Simulation summary

Nb2 Pd1 Sn2 in I4/mmm | r²SCAN | volume of the unit cell (Z = 2) 188.7 Å³
BaHSeI in P63mc | r2SCAN+rVV10 | unit cell volume (Z = 2) 277.9 Å³
Br2 Cs1 Mn2 Sb1 in P222 | r²SCAN | unit cell volume (72 atoms) 2426 Å³
Nb6 Pb1 Si1 in Pm-3 | PBE | volume of the unit cell (Z = 1) 144.8 Å³
Ca1 N1 Rh1 in P4₂/mmc | LDA | cell volume V (Z = 2) 90.01 Å³
Pb3SSeTe in P3m1 | PBEsol | unit cell volume 174.2 Å³ | number of atoms in the cell 6
wolframite-type indium tantalate | r2SCAN+rVV10 | volume of the unit cell (Z = 2) 144.1 Å³
Cu4 Ni1 Pd1 in P4/mmm | SevenNet-l3i5 (machine-learned potential) | unit cell volume 73.65 Å³ | number of atoms in the cell 6 | volume per atom 12.28 Å³
Mg2Y3Hf in P4/mmm | HSE06 | volume of the unit cell (Z = 1) 166.3 Å³ | volume per atom 27.72 Å³
Ca1 P1 Sb1 Si1 in I2₁2₁2₁ | r²SCAN | unit cell volume (16 atoms) 419.0 Å³ | volume per atom 26.19 Å³
ordered Si₀.₅Ge₀.₅ in Imm2 | PBEsol | unit cell volume (8 atoms) 179.9 Å³ | volume per atom 22.49 Å³
Cu1 Fe8 Mn1 Ni2 Pd4 in I4/mmm | PET-OMat-S (machine-learned potential) | unit-cell volume 406.8 Å³ | number of formula units Z 2
YIr2Al10 in Cmcm | r²SCAN | cell volume V 834.1 Å³ | number of atoms in the cell 52
Pb4HgTe5 in C2/m | r²SCAN | volume of the unit cell 674.0 Å³ | number of formula units Z 2
ordered CdS₀.₅Se₀.₅ in P3m1 | PET-OMat-S (machine-learned potential) | unit cell volume 112.0 Å³ | number of atoms in the cell 4
Se1 Si4 in Cmcm | r2SCAN+rVV10 | cell volume (20 atoms) 433.2 Å³
Au1 Rh1 Zn1 Zr1 in I-4m2 | AM05 | conventional cell volume 127.3 Å³ | number of atoms in the cell 8
aluminium vanadate in R-3 | r2SCAN+rVV10 | cell volume V (hexagonal axes, Z = 6) 421.9 Å³
Mg5S3Se2 in Cm | PET-OMat-S (machine-learned potential) | volume of the conventional unit cell 491.4 Å³ | number of atoms in the cell 20
Er1 F1 Na1 O4 P1 in C2/m | r²SCAN | cell volume 374.7 Å³ | number of formula units Z 4
rock-salt magnesium sulfide | HSE06 | volume of the conventional unit cell 140.1 Å³ | number of formula units Z 4
ZnIn2GeN4 in I-42m | LDA | volume of the unit cell 206.3 Å³ | number of formula units Z 2 | volume per atom 12.89 Å³
Ir1 Nb1 O6 Pb2 in Fm-3m | PBEsol | unit cell volume (Z = 4) 508.3 Å³
niobium disilicide in Cmcm | vdW-DF | conventional cell volume (12 atoms) 191.1 Å³
RbKMg2F6 in Fm-3m | r²SCAN | unit cell volume 516.8 Å³ | number of atoms in the cell 40
AlGeSe in R-3m | HSE06+D3 | volume of the conventional unit cell (hexagonal axes) 420.3 Å³ | number of atoms in the cell 18 | volume per atom 23.35 Å³
B6 Ta1 in P-3m1 | r²SCAN | volume of the conventional unit cell (35 atoms) 280.0 Å³
wurtz-stannite Ag₂CdGeS₄ | r2SCANh | volume of the unit cell (Z = 2) 367.5 Å³
Hg1 Mg4 S5 in R3m | r²SCAN | unit-cell volume (hexagonal axes) 700.1 Å³ | number of formula units Z 3
Bi1 Cs1 S2 in R3m | optB88-vdW | cell volume (hexagonal axes, 12 atoms) 373.8 Å³
delta-tantalum nitride in Fm-3m | r2SCAN+rVV10 | unit cell volume 84.48 Å³ | number of atoms in the cell 8
ordered Ta₀.₅Nb₀.₅N in P-6m2 | PBE | unit-cell volume (8 atoms) 87.51 Å³